Calculations on a tetragonal CuLa2Pt3Si4(100) slab (P-4m2) (LaPt2Si2-terminated, with LaPtCuSi2 beneath and, on the other side, LaPtCuSi2-terminated, with LaPt2Si2 beneath) with r2SCAN yield a surface energy γ̄ (mean of top and bottom surfaces) of 1.39 J/m^2 and an average isotropic surface stress (positive = tensile) of 2.3 N/m.
Calculations on a tetragonal Ca2Ga4Ir3Pd(100) slab (P-4m2) (CaIrPdGa2-terminated, with CaIr2Ga2 beneath and, on the other side, CaIr2Ga2-terminated, with CaIrPdGa2 beneath) with r2SCAN yield a surface energy γ̄ (mean of top and bottom surfaces) of 1.34 J/m^2 and an average isotropic surface stress (positive = tensile) of 1.1 N/m.
Calculations on a trigonal S4Se2W3(0001) slab (P3m1) (S-terminated, with W, S and Se beneath) with r2SCAN+rVV10 yield a surface energy γ̄ (mean of top and bottom surfaces) of 0.19 J/m^2, a cleavage energy per unit area of 23.9 meV Å⁻² and an average isotropic surface stress (positive = tensile) of 0.0 N/m.
Calculations on a tetragonal Rh5Sb5Ta4(312) slab (I-4) (Rh-terminated, with Ta4Rh3Sb4 beneath and, on the other side, RhSb-terminated, with Ta4Rh3Sb4 beneath) with r2SCAN yield a surface energy γ̄ (mean of top and bottom surfaces) of 1.80 J/m^2 and an average isotropic surface stress (positive = tensile) of 2.0 N/m.
With r2SCAN, we obtain for the (100) surface of Zn4P6N12Se (I-43m) (ending in 4 N over 2 Zn and, on the other side, ending in 2 N over P4Se) a surface energy γ̄ (mean of top and bottom surfaces) of 2.43 J/m^2 and an average isotropic surface stress (positive = tensile) of -0.6 N/m.
With r2SCAN, we obtain for the (111) surface of MnCoSb (Fm-3m) (ending in half a plane of Mn over Co) a surface energy γ̄ (mean of top and bottom surfaces) of 1.33 J/m^2 and an average isotropic surface stress (positive = tensile) of 0.5 N/m.
Calculations on a monoclinic Bi3S4(001) slab (C2/m) (terminated by half a plane of Bi, with S beneath) with r2SCAN+rVV10 yield a surface energy γ̄ (mean of top and bottom surfaces) of 0.32 J/m^2 and an average isotropic surface stress (positive = tensile) of 0.3 N/m.
With r2SCAN, we obtain for a double perovskite Ba2CaO6Te(100) slab (O-terminated, with 2 Ba beneath and, on the other side, CaTeO4-terminated, with O beneath) a surface energy γ̄ (mean of top and bottom surfaces) of 1.17 J/m^2, a filled surface-state level above E_v of 1.13 eV, an onset of empty surface states below the bulk CB edge of 1.70 eV and an average isotropic surface stress (positive = tensile) of 1.4 N/m.
With r2SCAN, we obtain for the (10-10) surface of GdAgGe (P-62m) (ending in half a plane of Ag over Ge and, on the other side, ending in half a plane of Ag over GdAgGe) a surface energy γ̄ (mean of top and bottom surfaces) of 1.38 J/m^2 and an average isotropic surface stress (positive = tensile) of 0.6 N/m.
Calculations on a tetragonal RhV(100) slab (P4/mmm) (V-terminated, with Rh beneath and, on the other side, Rh-terminated, with V beneath) with r2SCAN yield a surface energy γ̄ (mean of top and bottom surfaces) of 2.69 J/m^2 and an average isotropic surface stress (positive = tensile) of 0.2 N/m.
Calculations on the (001) surface of Pd5AuGe (P4/mmm) (ending in PdAu over 2 Pd and, on the other side, ending in 2 Pd over Ge) with r2SCAN yield a surface energy γ̄ (mean of top and bottom surfaces) of 1.43 J/m^2 and an average isotropic surface stress (positive = tensile) of 1.9 N/m.
With r2SCAN, we obtain for a rhombohedral Ba2LaO6Ru(01-12) slab (R-3) (O-terminated, with 2 Ba beneath and, on the other side, terminated by 2 O, with LaRu beneath) a surface energy γ̄ (mean of top and bottom surfaces) of 0.92 J/m^2 and an average isotropic surface stress (positive = tensile) of 1.1 N/m.
With r2SCAN, we obtain for an orthorhombic CuGe2Nd(010) slab (Cmcm) (Cu-terminated, with 2 Ge beneath and, on the other side, Nd-terminated, with Ge beneath) a surface energy γ̄ (mean of top and bottom surfaces) of 1.42 J/m^2 and an average isotropic surface stress (positive = tensile) of 0.9 N/m.
With r2SCAN, we obtain for a trigonal CoPdSb2(10-11) slab (P-3m1) (Co-terminated, with Sb beneath and, on the other side, Sb-terminated, with Pd beneath) a surface energy γ̄ (mean of top and bottom surfaces) of 1.04 J/m^2 and an average isotropic surface stress (positive = tensile) of 0.6 N/m.
Calculations on a monoclinic Ni3PdSi4(100) slab (P21/m) (Si-terminated, with Ni2Pd (out of Ni2Pd2) and Si beneath and, on the other side, terminated by Pd (out of Ni2Pd2), with Si beneath) with r2SCAN yield a surface energy γ̄ (mean of top and bottom surfaces) of 2.10 J/m^2 and an average isotropic surface stress (positive = tensile) of 2.3 N/m.
Calculations on the (221) surface of Ba6Bi3O (Cmc21) (ending in Ba over Ba and 2 Ba and, on the other side, ending in Ba over 2 Ba) with r2SCAN+rVV10 yield a surface energy γ̄ (mean of top and bottom surfaces) of 0.43 J/m^2 and an average isotropic surface stress (positive = tensile) of 0.5 N/m.
Calculations on an orthorhombic InRu2Y6(011) slab (Immm) (In-terminated, with Y beneath and, on the other side, Y-terminated, with Y2Ru beneath) with r2SCAN yield a surface energy γ̄ (mean of top and bottom surfaces) of 1.21 J/m^2 and an average isotropic surface stress (positive = tensile) of 1.1 N/m.
With r2SCAN, we obtain for an A-site-ordered perovskite AgCu3O12V4(211) slab (O-terminated, with O beneath) a surface energy γ̄ (mean of top and bottom surfaces) of 0.78 J/m^2 and an average isotropic surface stress (positive = tensile) of 0.1 N/m.
With r2SCAN, we obtain for an orthorhombic Ag3Zn5(110) slab (Cmmm) (Ag-terminated, with Zn beneath and, on the other side, AgZn-terminated, with Ag beneath) a surface energy γ̄ (mean of top and bottom surfaces) of 0.92 J/m^2 and an average isotropic surface stress (positive = tensile) of 0.4 N/m.
Calculations on a tetragonal BaGaIr2P(103) slab (I4mm) (Ir-terminated, with P beneath and, on the other side, Ir-terminated, with Ga beneath) with r2SCAN yield a surface energy γ̄ (mean of top and bottom surfaces) of 1.14 J/m^2 and an average isotropic surface stress (positive = tensile) of -0.4 N/m.
With r2SCAN+rVV10, we obtain for a triclinic C16H12CdN10S2(010) slab (P-1) (N-terminated, with C and S beneath and, on the other side, H-terminated, with H and C beneath) a surface energy γ̄ (mean of top and bottom surfaces) of 0.19 J/m^2, a filled surface-state level above E_v of 0.31 eV, an onset of empty surface states below the bulk CB edge of 0.22 eV and an average isotropic surface stress (positive = tensile) of 0.1 N/m.
With r2SCAN, we obtain for a tetragonal Ca10FSi6(112) slab (I-42m) (terminated by 2 Ca, with Si beneath and, on the other side, Ca-terminated, with Ca2F, Ca and 2 Ca beneath) a surface energy γ̄ (mean of top and bottom surfaces) of 0.85 J/m^2 and an average isotropic surface stress (positive = tensile) of 0.8 N/m.
Calculations on a tetragonal CuIn4Pt(100) slab (P4/mmm) (PtIn2-terminated, with CuIn2 beneath and, on the other side, CuIn2-terminated, with PtIn2 beneath) with r2SCAN yield a surface energy γ̄ (mean of top and bottom surfaces) of 0.92 J/m^2 and an average isotropic surface stress (positive = tensile) of 1.0 N/m.
With r2SCAN+rVV10, we obtain for an orthorhombic AgAlSeTe(101) slab (I212121) (Ag-terminated, with Se beneath and, on the other side, Te-terminated, with Al beneath) a surface energy γ̄ (mean of top and bottom surfaces) of 0.50 J/m^2 and an average isotropic surface stress (positive = tensile) of 0.0 N/m.
With r2SCAN+rVV10, we obtain for a tetragonal ordered Mg0.5Hg0.25Cd0.25Se(101) slab (I-42m) (terminated by half a plane of Hg, with Se beneath) a surface energy γ̄ (mean of top and bottom surfaces) of 0.70 J/m^2, a filled surface-state level above E_v of 0.96 eV and an average isotropic surface stress (positive = tensile) of 0.1 N/m.
With r2SCAN+rVV10, we obtain for the (11-1) surface of SrAs3 (C2/m) (ending in As over As and As and, on the other side, ending in Sr over As) a surface energy γ̄ (mean of top and bottom surfaces) of 0.77 J/m^2 and an average isotropic surface stress (positive = tensile) of 0.8 N/m.
Calculations on a monoclinic LaPt2Sn2(001) slab (P21/m) (Pt-terminated, with 2 Sn beneath and, on the other side, La-terminated, with Sn beneath) with r2SCAN yield a surface energy γ̄ (mean of top and bottom surfaces) of 1.25 J/m^2 and an average isotropic surface stress (positive = tensile) of -0.4 N/m.
Calculations on the (110) surface of Hg2ZnTe3 (Cc) (ending in Hg over Te, Hg and Te and, on the other side, ending in Te over Hg and Te) with r2SCAN+rVV10 yield a surface energy γ̄ (mean of top and bottom surfaces) of 0.44 J/m^2 and an average isotropic surface stress (positive = tensile) of 0.1 N/m.
Calculations on the (001) surface of LaNiGa2 (Cmmm) (ending in Ni2Ga3 over La2Ga and, on the other side, ending in La2Ga over Ni2Ga3) with r2SCAN yield a surface energy γ̄ (mean of top and bottom surfaces) of 1.28 J/m^2 and an average isotropic surface stress (positive = tensile) of 0.7 N/m.
With r2SCAN, we obtain for a weberite-type La3O7Ta(110) slab (terminated by half a plane of O, with 2 O and La beneath and, on the other side, terminated by half a plane of O, with 2 O and O beneath) a surface energy γ̄ (mean of top and bottom surfaces) of 0.93 J/m^2, a filled surface-state level above E_v of 0.45 eV and an average isotropic surface stress (positive = tensile) of 1.5 N/m.
Calculations on an orthorhombic Al5LaNi2(011) slab (Immm) (La-terminated, with Al beneath and, on the other side, Al-terminated, with Ni beneath) with r2SCAN yield a surface energy γ̄ (mean of top and bottom surfaces) of 1.73 J/m^2 and an average isotropic surface stress (positive = tensile) of 1.2 N/m.
Calculations on a tetragonal Au5CaZn(110) slab (I-4m2) (terminated by half a plane of Au, with AuZn beneath and, on the other side, terminated by half a plane of Au, with CaAu2 beneath) with r2SCAN yield a surface energy γ̄ (mean of top and bottom surfaces) of 0.94 J/m^2 and an average isotropic surface stress (positive = tensile) of 1.6 N/m.